Calculated properties

r2SCAN predicts that LaRu₂B₂ in I4/mmm has an EFG tensor eigenvalue Vzz for La of -28.0 ×10²¹ V/m², a lanthanum electric field gradient (EFG) asymmetry parameter of 0.00, a magnitude of e²qQ/h at the La site of 139 MHz, a highest NQR transition frequency for La of 29.8 MHz, an EFG tensor eigenvalue Vzz for Ru of 15.7 ×10²¹ V/m² and a ruthenium electric field gradient (EFG) asymmetry parameter of 0.00.

r2SCAN gives CaNiRhGe₂ in I4̄m2 an EFG tensor eigenvalue Vzz for Ca of -1.05 ×10²¹ V/m², a calcium electric field gradient (EFG) asymmetry parameter of 0.00, a magnitude of e²qQ/h at the Ca site of 1.04 MHz, a highest NQR transition frequency for Ca of 0.223 MHz, an EFG tensor eigenvalue Vzz for Ni of -1.10 ×10²¹ V/m² and a nickel electric field gradient (EFG) asymmetry parameter of 0.00.

r²SCAN+rVV10 predicts that AsSeI in P2₁/c has an EFG tensor eigenvalue Vzz for As of -13.1 ×10²¹ V/m², an arsenic electric field gradient (EFG) asymmetry parameter of 0.54, a magnitude of e²qQ/h at the As site of 98.3 MHz, a highest NQR transition frequency for As of 51.5 MHz, an EFG tensor eigenvalue Vzz for Se of -32.1 ×10²¹ V/m² and a selenium electric field gradient (EFG) asymmetry parameter of 0.56.

r²SCAN+rVV10 predicts that LiScIn2Br6 in P21/c has an EFG tensor eigenvalue Vzz for Li of -0.009 ×10²¹ V/m², a lithium electric field gradient (EFG) asymmetry parameter of 0.82, a magnitude of e²qQ/h at the Li site of 0.0090 MHz, a highest NQR transition frequency for Li of 0.005 MHz, an EFG tensor eigenvalue Vzz for Sc of 0.179 ×10²¹ V/m² and a scandium electric field gradient (EFG) asymmetry parameter of 0.97.

r²SCAN+rVV10 predicts that Ba2C2At in C2/c has an EFG tensor eigenvalue Vzz for At of 9.81 ×10²¹ V/m² and an astatine electric field gradient (EFG) asymmetry parameter of 0.69.

r2SCAN predicts that KHf₂N₃ in Cmcm has an EFG tensor eigenvalue Vzz for K of 3.53 ×10²¹ V/m², a potassium electric field gradient (EFG) asymmetry parameter of 0.61, a magnitude of e²qQ/h at the K site of 5.15 MHz, a highest NQR transition frequency for K of 2.73 MHz, an EFG tensor eigenvalue Vzz for Hf of -7.87 ×10²¹ V/m² and a hafnium electric field gradient (EFG) asymmetry parameter of 0.07.

r2SCAN gives Ti₂MoZn in P4/mmm an EFG tensor eigenvalue Vzz for Ti of 1.43 ×10²¹ V/m², a titanium electric field gradient (EFG) asymmetry parameter of 0.00, a magnitude of e²qQ/h at the Ti site of 8.52 MHz, a highest NQR transition frequency for Ti of 1.83 MHz, an EFG tensor eigenvalue Vzz for Mo of 8.45 ×10²¹ V/m² and a molybdenum electric field gradient (EFG) asymmetry parameter of 0.00.

r²SCAN+rVV10 predicts that LaTaS₄ in I4₁/amd has an EFG tensor eigenvalue Vzz for La of -0.66 ×10²¹ V/m², a lanthanum electric field gradient (EFG) asymmetry parameter of 0.00, a magnitude of e²qQ/h at the La site of 3.30 MHz, a highest NQR transition frequency for La of 0.708 MHz, an EFG tensor eigenvalue Vzz for Ta of -6.67 ×10²¹ V/m² and a tantalum electric field gradient (EFG) asymmetry parameter of 0.00.

r2SCAN gives CaLa₃C in P2₁/c an EFG tensor eigenvalue Vzz for Ca of -0.86 ×10²¹ V/m², a calcium electric field gradient (EFG) asymmetry parameter of 0.30, a magnitude of e²qQ/h at the Ca site of 0.849 MHz, a highest NQR transition frequency for Ca of 0.180 MHz, an EFG tensor eigenvalue Vzz for C of -0.94 ×10²¹ V/m² and a carbon electric field gradient (EFG) asymmetry parameter of 0.92.

r2SCAN gives LaFeNiP₂ in I4̄m2 an EFG tensor eigenvalue Vzz for Ni of 0.09 ×10²¹ V/m², a nickel electric field gradient (EFG) asymmetry parameter of 0.06, a magnitude of e²qQ/h at the Ni site of 0.352 MHz, a highest NQR transition frequency for Ni of 0.176 MHz, an EFG tensor eigenvalue Vzz for P of 1.73 ×10²¹ V/m² and a phosphorus electric field gradient (EFG) asymmetry parameter of 0.52.

r2SCAN gives Sr₂Pd₂Ag in Immm an EFG tensor eigenvalue Vzz for Sr of 4.44 ×10²¹ V/m², a strontium electric field gradient (EFG) asymmetry parameter of 0.77, a magnitude of e²qQ/h at the Sr site of 32.7 MHz, a highest NQR transition frequency for Sr of 5.18 MHz, an EFG tensor eigenvalue Vzz for Pd of 12.1 ×10²¹ V/m² and a palladium electric field gradient (EFG) asymmetry parameter of 0.72.

r2SCAN predicts that Li₂PdRhF₈ in Cmmm has an EFG tensor eigenvalue Vzz for Li of 0.055 ×10²¹ V/m², a lithium electric field gradient (EFG) asymmetry parameter of 0.63, a magnitude of e²qQ/h at the Li site of 0.053 MHz, a highest NQR transition frequency for Li of 0.028 MHz, an EFG tensor eigenvalue Vzz for Rh of -12.0 ×10²¹ V/m² and a rhodium electric field gradient (EFG) asymmetry parameter of 0.32.

r2SCAN predicts that Ag3Sc3AlSe8 in R-3m has an EFG tensor eigenvalue Vzz for Ag of -1.81 ×10²¹ V/m², a silver electric field gradient (EFG) asymmetry parameter of 0.48, an EFG tensor eigenvalue Vzz for Sc of 1.03 ×10²¹ V/m², a scandium electric field gradient (EFG) asymmetry parameter of 0.34, a magnitude of e²qQ/h at the Sc site of 5.48 MHz and a highest NQR transition frequency for Sc of 1.16 MHz.

r2SCAN gives AgInHfS₃ in Cmcm an EFG tensor eigenvalue Vzz for Hf of 16.1 ×10²¹ V/m², a hafnium electric field gradient (EFG) asymmetry parameter of 0.07, a magnitude of e²qQ/h at the Hf site of 1316 MHz and a highest NQR transition frequency for Hf of 282 MHz.

r2SCAN gives Ni₃Ga₂Al in P3̄m1 an EFG tensor eigenvalue Vzz for Ga of 0.36 ×10²¹ V/m², a gallium electric field gradient (EFG) asymmetry parameter of 0.00, a magnitude of e²qQ/h at the Ga site of 1.49 MHz, a highest NQR transition frequency for Ga of 0.743 MHz, an EFG tensor eigenvalue Vzz for Al of -0.17 ×10²¹ V/m² and an aluminum electric field gradient (EFG) asymmetry parameter of 0.00.

r2SCAN predicts that VCo₆Zn₅ in Cmmm has an EFG tensor eigenvalue Vzz for V of -0.39 ×10²¹ V/m², a vanadium electric field gradient (EFG) asymmetry parameter of 0.52, a magnitude of e²qQ/h at the V site of 0.496 MHz and a highest NQR transition frequency for V of 0.103 MHz.

r²SCAN+U+rVV10 predicts that Na₆VBr₈ in Fm3̄m has an EFG tensor eigenvalue Vzz for Na of 0.20 ×10²¹ V/m², a sodium electric field gradient (EFG) asymmetry parameter of 0.55, a magnitude of e²qQ/h at the Na site of 0.505 MHz, a highest NQR transition frequency for Na of 0.265 MHz and an EFG tensor eigenvalue Vzz for V of 0.00 ×10²¹ V/m².

r2SCAN gives CaCuSi₂ in Cmcm an EFG tensor eigenvalue Vzz for Ca of 1.15 ×10²¹ V/m², a calcium electric field gradient (EFG) asymmetry parameter of 0.93, a magnitude of e²qQ/h at the Ca site of 1.14 MHz, a highest NQR transition frequency for Ca of 0.221 MHz, an EFG tensor eigenvalue Vzz for Cu of -2.45 ×10²¹ V/m² and a copper electric field gradient (EFG) asymmetry parameter of 0.44.

r2SCAN predicts that Co₃Ni₃Pt in P6₃/m has an EFG tensor eigenvalue Vzz for Co of -1.89 ×10²¹ V/m², a cobalt electric field gradient (EFG) asymmetry parameter of 0.53, a magnitude of e²qQ/h at the Co site of 19.2 MHz, a highest NQR transition frequency for Co of 3.99 MHz and an EFG tensor eigenvalue Vzz for Ni of -1.32 ×10²¹ V/m².

r2SCAN predicts that YZnAl₄ in Cmcm has an EFG tensor eigenvalue Vzz for Y of 2.79 ×10²¹ V/m², an yttrium electric field gradient (EFG) asymmetry parameter of 0.34, an EFG tensor eigenvalue Vzz for Zn of 1.34 ×10²¹ V/m², a zinc electric field gradient (EFG) asymmetry parameter of 0.70, a magnitude of e²qQ/h at the Zn site of 3.95 MHz and a highest NQR transition frequency for Zn of 1.10 MHz.

r2SCAN gives SrYZn₂ in P4/mmm an EFG tensor eigenvalue Vzz for Sr of -3.17 ×10²¹ V/m², a strontium electric field gradient (EFG) asymmetry parameter of 0.00, a magnitude of e²qQ/h at the Sr site of 23.4 MHz, a highest NQR transition frequency for Sr of 3.90 MHz, an EFG tensor eigenvalue Vzz for Y of 6.04 ×10²¹ V/m² and an yttrium electric field gradient (EFG) asymmetry parameter of 0.00.

r2SCAN predicts that Y₂OS in P4/nmm has an EFG tensor eigenvalue Vzz for O of 1.24 ×10²¹ V/m², an oxygen electric field gradient (EFG) asymmetry parameter of 0.00, a magnitude of e²qQ/h at the O site of 0.767 MHz, a highest NQR transition frequency for O of 0.230 MHz, an EFG tensor eigenvalue Vzz for S of 1.29 ×10²¹ V/m² and a sulfur electric field gradient (EFG) asymmetry parameter of 0.00.

r2SCAN gives cubic ReO₃ in Pm3̄m an EFG tensor eigenvalue Vzz for Re of 0.00 ×10²¹ V/m², an EFG tensor eigenvalue Vzz for O of 4.80 ×10²¹ V/m², an oxygen electric field gradient (EFG) asymmetry parameter of 0.00, a magnitude of e²qQ/h at the O site of 2.97 MHz and a highest NQR transition frequency for O of 0.891 MHz.

r2SCAN gives Na₃VO₄·3H₂O in R3 an EFG tensor eigenvalue Vzz for Na of -0.81 ×10²¹ V/m², a sodium electric field gradient (EFG) asymmetry parameter of 0.14, a magnitude of e²qQ/h at the Na site of 2.04 MHz, a highest NQR transition frequency for Na of 1.02 MHz, an EFG tensor eigenvalue Vzz for V of -2.97 ×10²¹ V/m² and a vanadium electric field gradient (EFG) asymmetry parameter of 0.00.

r2SCAN gives Ti₃In₂Ga in Cmmm an EFG tensor eigenvalue Vzz for In of -14.0 ×10²¹ V/m², an indium electric field gradient (EFG) asymmetry parameter of 0.09, a magnitude of e²qQ/h at the In site of 262 MHz, a highest NQR transition frequency for In of 43.7 MHz, an EFG tensor eigenvalue Vzz for Ga of -7.73 ×10²¹ V/m² and a gallium electric field gradient (EFG) asymmetry parameter of 0.09.

r2SCAN gives Sr₂CuP₂ in C2/m an EFG tensor eigenvalue Vzz for Cu of 9.64 ×10²¹ V/m², a copper electric field gradient (EFG) asymmetry parameter of 0.23, a magnitude of e²qQ/h at the Cu site of 51.3 MHz and a highest NQR transition frequency for Cu of 25.9 MHz.

r²SCAN+rVV10 gives C10H40Mn2N10S6Sn2 in P-1 an EFG tensor eigenvalue Vzz for Mn of 1.46 ×10²¹ V/m², a manganese electric field gradient (EFG) asymmetry parameter of 0.96, a magnitude of e²qQ/h at the Mn site of 11.7 MHz, a highest NQR transition frequency for Mn of 3.11 MHz, an EFG tensor eigenvalue Vzz for Sn of 12.1 ×10²¹ V/m² and a tin electric field gradient (EFG) asymmetry parameter of 0.79.

r2SCAN predicts that Ti3Pd4Al2 in C2/m has an EFG tensor eigenvalue Vzz for Al of -1.35 ×10²¹ V/m², an aluminum electric field gradient (EFG) asymmetry parameter of 0.01, a magnitude of e²qQ/h at the Al site of 4.79 MHz and a highest NQR transition frequency for Al of 1.44 MHz.

r2SCAN predicts that CsLiBaF4 in Cmcm has an EFG tensor eigenvalue Vzz for Cs of 0.61 ×10²¹ V/m², a cesium electric field gradient (EFG) asymmetry parameter of 0.11, a magnitude of e²qQ/h at the Cs site of 0.051 MHz, a highest NQR transition frequency for Cs of 0.011 MHz, an EFG tensor eigenvalue Vzz for Li of 0.078 ×10²¹ V/m² and a lithium electric field gradient (EFG) asymmetry parameter of 0.61.

r2SCAN predicts that SrSi₆ in Cmcm has an EFG tensor eigenvalue Vzz for Sr of 2.77 ×10²¹ V/m², a strontium electric field gradient (EFG) asymmetry parameter of 0.39, a magnitude of e²qQ/h at the Sr site of 20.4 MHz and a highest NQR transition frequency for Sr of 3.36 MHz.

r2SCAN gives MgPdAuGa in Pmmm an EFG tensor eigenvalue Vzz for Mg of -0.70 ×10²¹ V/m², a magnesium electric field gradient (EFG) asymmetry parameter of 0.09, a magnitude of e²qQ/h at the Mg site of 3.35 MHz, a highest NQR transition frequency for Mg of 1.00 MHz and an EFG tensor eigenvalue Vzz for Pd of 2.26 ×10²¹ V/m².

r²SCAN+U predicts that BiCrHfO6 in P42nm has an EFG tensor eigenvalue Vzz for Bi of -11.3 ×10²¹ V/m², a bismuth electric field gradient (EFG) asymmetry parameter of 0.86, a magnitude of e²qQ/h at the Bi site of 115 MHz, a highest NQR transition frequency for Bi of 18.0 MHz, an EFG tensor eigenvalue Vzz for Cr of 1.17 ×10²¹ V/m² and a chromium electric field gradient (EFG) asymmetry parameter of 0.90.